Calculated properties

AlGaMgSeS2Te [P1]
functional: HSE06
unit cell volume: 178.5 Å³
number of atoms in the cell: 7
volume per atom: 25.51 Å³

Ca5Sm2Fe4Sn13 [P4/m]
functional: PBE
conventional cell volume (Z = 1): 592.8 Å³
volume per atom: 24.70 Å³

Mo2Si [I4/mcm]
functional: r²SCAN-L
conventional cell volume (12 atoms): 174.4 Å³

MnNi2Cu [I-4m2]
functional: r2SCAN
unit cell volume: 91.44 Å³
number of formula units Z: 2

In2SrBa [P4/mmm]
functional: LDA
unit cell volume: 132.7 Å³
number of formula units Z: 1

AgIn3La2S8 [Imm2]
functional: PET-OMAD-S (machine-learned potential)
volume of the unit cell (28 atoms): 701.1 Å³
volume per atom: 25.04 Å³

Ti2Nb4HgZn [Pmmm]
functional: r2SCAN
volume of the conventional unit cell: 139.4 Å³
number of atoms in the cell: 8

Ga2TeSe [P3m1]
functional: r²SCAN+D3(BJ)
unit cell volume: 218.5 Å³
number of atoms in the cell: 8

Al2SnNi4Y [C2/m]
functional: PET-OMat-S (machine-learned potential)
unit cell volume (16 atoms): 252.0 Å³
volume per atom: 15.75 Å³

Al4Sb3As [P-43m]
functional: PBE
unit cell volume: 228.8 Å³
number of formula units Z: 1

CaMgO2 (calcium magnesium dioxide) [Pmmn]
functional: PBEsol
volume of the unit cell (8 atoms): 92.17 Å³
volume per atom: 11.52 Å³

Ga4P3N [P3m1]
functional: PBE
unit cell volume: 148.3 Å³
number of atoms in the cell: 8